Within r2SCAN+U, Co2(AsO4)Cl (space group P21/m, No. 11) is found to have a Co-projected mean phonon frequency of 194 cm⁻¹, an As-projected mean phonon frequency of 332 cm⁻¹, an O-projected mean phonon frequency of 459 cm⁻¹ and a Cl-projected mean phonon frequency of 193 cm⁻¹.
V2O3(OH)2 (space group C2/m, No. 12) was studied in r2SCAN+U+rVV10, where its V-projected mean phonon frequency equals 303 cm⁻¹, its O-projected mean phonon frequency equals 454 cm⁻¹ and its H-projected mean phonon frequency equals 1535 cm⁻¹.
AuInSe2 (space group I-42m) was studied in r2SCAN+rVV10, where its Au-projected mean phonon frequency equals 79 cm⁻¹, its In-projected mean phonon frequency equals 114 cm⁻¹ and its Se-projected mean phonon frequency equals 153 cm⁻¹.
Within r2SCAN+rVV10, C8H10CoN4O6S2 (space group P-1) is found to have a Co-projected mean phonon frequency of 166 cm⁻¹, a C-projected mean phonon frequency of 915 cm⁻¹, an O-projected mean phonon frequency of 469 cm⁻¹, a N-projected mean phonon frequency of 770 cm⁻¹, a H-projected mean phonon frequency of 1688 cm⁻¹ and a S-projected mean phonon frequency of 266 cm⁻¹.
MnHfSb2O8 (space group Cmmm) was studied in r2SCAN+U, where its Mn-projected mean phonon frequency equals 201 cm⁻¹, its Hf-projected mean phonon frequency equals 158 cm⁻¹, its Sb-projected mean phonon frequency equals 236 cm⁻¹ and its O-projected mean phonon frequency equals 455 cm⁻¹.
Within DFT-r2SCAN, HfS (space group I41md) is found to have a Hf-projected mean phonon frequency of 140 cm⁻¹ and a S-projected mean phonon frequency of 317 cm⁻¹.
Within DFT-r2SCAN, SrMg2Al2N4 (space group Cm, No. 8) is found to have a Sr-projected mean phonon frequency of 133 cm⁻¹, a Mg-projected mean phonon frequency of 357 cm⁻¹, an Al-projected mean phonon frequency of 414 cm⁻¹ and a N-projected mean phonon frequency of 520 cm⁻¹.
Within DFT-r2SCAN, CaTi4(AsO4)6 (space group R-3, No. 148) is found to have a Ca-projected mean phonon frequency of 168 cm⁻¹, a Ti-projected mean phonon frequency of 322 cm⁻¹, an As-projected mean phonon frequency of 332 cm⁻¹ and an O-projected mean phonon frequency of 460 cm⁻¹.
Within DFT-r2SCAN, BaPtIrO6 (space group P312, No. 149) is found to have a Ba-projected mean phonon frequency of 91 cm⁻¹, a Pt-projected mean phonon frequency of 190 cm⁻¹, an Ir-projected mean phonon frequency of 198 cm⁻¹ and an O-projected mean phonon frequency of 453 cm⁻¹.
Ti5GeSb2 (space group I4/mcm, No. 140) was studied in DFT-r2SCAN, where its Ti-projected mean phonon frequency equals 214 cm⁻¹, its Ge-projected mean phonon frequency equals 193 cm⁻¹ and its Sb-projected mean phonon frequency equals 143 cm⁻¹.
Na3Tl3CaI8 (space group R-3m) was studied in r2SCAN+rVV10, where its Na-projected mean phonon frequency equals 128 cm⁻¹, its Tl-projected mean phonon frequency equals 42 cm⁻¹, its Ca-projected mean phonon frequency equals 156 cm⁻¹ and its I-projected mean phonon frequency equals 62 cm⁻¹.
Within DFT-r2SCAN, Y4C7 (space group P21/c, No. 14) is found to have an Y-projected mean phonon frequency of 161 cm⁻¹ and a C-projected mean phonon frequency of 617 cm⁻¹.
BiCuOTe (bismuth copper oxytelluride) (space group P4/nmm, No. 129) was studied in DFT-r2SCAN, where its Bi-projected mean phonon frequency equals 79 cm⁻¹, its Cu-projected mean phonon frequency equals 98 cm⁻¹, its O-projected mean phonon frequency equals 314 cm⁻¹ and its Te-projected mean phonon frequency equals 102 cm⁻¹.
Hf6Co23 (space group Fm-3m) was studied in DFT-r2SCAN, where its Hf-projected mean phonon frequency equals 107 cm⁻¹ and its Co-projected mean phonon frequency equals 215 cm⁻¹.
Within DFT-r2SCAN, CoSbS3 (space group Pnma, No. 62) is found to have a Co-projected mean phonon frequency of 242 cm⁻¹, a Sb-projected mean phonon frequency of 107 cm⁻¹ and a S-projected mean phonon frequency of 264 cm⁻¹.
CdAlSbTe (space group R3m, No. 160) was studied in r2SCAN+rVV10, where its Cd-projected mean phonon frequency equals 98 cm⁻¹, its Al-projected mean phonon frequency equals 269 cm⁻¹, its Sb-projected mean phonon frequency equals 119 cm⁻¹ and its Te-projected mean phonon frequency equals 111 cm⁻¹.
Within r2SCAN+rVV10, Rb2AgSb (space group Cmcm, No. 63) is found to have a Rb-projected mean phonon frequency of 66 cm⁻¹, an Ag-projected mean phonon frequency of 79 cm⁻¹ and a Sb-projected mean phonon frequency of 97 cm⁻¹.
C5H4CoNO3P (space group P21/c) was studied in r2SCAN+rVV10, where its N-projected mean phonon frequency equals 740 cm⁻¹, its H-projected mean phonon frequency equals 1674 cm⁻¹, its Co-projected mean phonon frequency equals 212 cm⁻¹, its C-projected mean phonon frequency equals 852 cm⁻¹, its P-projected mean phonon frequency equals 614 cm⁻¹ and its O-projected mean phonon frequency equals 488 cm⁻¹.
Within r2SCAN+rVV10, AgI (space group F-43m) is found to have an Ag-projected mean phonon frequency of 68 cm⁻¹ and an I-projected mean phonon frequency of 85 cm⁻¹.
Within DFT-r2SCAN, Na2Te2O7 (space group Imma, No. 74) is found to have a Na-projected mean phonon frequency of 167 cm⁻¹, a Te-projected mean phonon frequency of 254 cm⁻¹ and an O-projected mean phonon frequency of 449 cm⁻¹.
Within r2SCAN+rVV10, KErTe2 (space group R-3m, No. 166) is found to have a K-projected mean phonon frequency of 116 cm⁻¹, an Er-projected mean phonon frequency of 92 cm⁻¹ and a Te-projected mean phonon frequency of 99 cm⁻¹.
Mg6NiMnO8 (space group P4/mmm, No. 123) was studied in r2SCAN+U, where its Mg-projected mean phonon frequency equals 337 cm⁻¹, its Ni-projected mean phonon frequency equals 220 cm⁻¹, its Mn-projected mean phonon frequency equals 227 cm⁻¹ and its O-projected mean phonon frequency equals 429 cm⁻¹.
Within r2SCAN+rVV10, Sr2Bi (space group I4/mmm, No. 139) is found to have a Sr-projected mean phonon frequency of 92 cm⁻¹ and a Bi-projected mean phonon frequency of 63 cm⁻¹.
Within DFT-r2SCAN, zeta′-Au5Sn is found to have an Au-projected mean phonon frequency of 67 cm⁻¹ and a Sn-projected mean phonon frequency of 94 cm⁻¹.
Within DFT-r2SCAN, Ba3NdRu2O9 (space group P63/m, No. 176) is found to have a Ba-projected mean phonon frequency of 87 cm⁻¹, a Nd-projected mean phonon frequency of 157 cm⁻¹, a Ru-projected mean phonon frequency of 266 cm⁻¹ and an O-projected mean phonon frequency of 373 cm⁻¹.
Within r2SCAN+rVV10, NaCl-type barium polonide is found to have a Ba-projected mean phonon frequency of 79 cm⁻¹ and a Po-projected mean phonon frequency of 61 cm⁻¹.
TlSr2NbO6 (space group P21/c, No. 14) was studied in DFT-r2SCAN, where its Tl-projected mean phonon frequency equals 120 cm⁻¹, its Sr-projected mean phonon frequency equals 130 cm⁻¹, its Nb-projected mean phonon frequency equals 246 cm⁻¹ and its O-projected mean phonon frequency equals 368 cm⁻¹.
Within DFT-r2SCAN, LaCO (space group C2/m, No. 12) is found to have a La-projected mean phonon frequency of 139 cm⁻¹, a C-projected mean phonon frequency of 526 cm⁻¹ and an O-projected mean phonon frequency of 350 cm⁻¹.
ZnBe3Te4 (space group P-43m) was studied in DFT-r2SCAN, where its Zn-projected mean phonon frequency equals 154 cm⁻¹, its Be-projected mean phonon frequency equals 416 cm⁻¹ and its Te-projected mean phonon frequency equals 119 cm⁻¹.
Within DFT-r2SCAN, Y2MnScS6 (space group P21/c) is found to have an Y-projected mean phonon frequency of 131 cm⁻¹, a Mn-projected mean phonon frequency of 187 cm⁻¹, a Sc-projected mean phonon frequency of 214 cm⁻¹ and a S-projected mean phonon frequency of 233 cm⁻¹.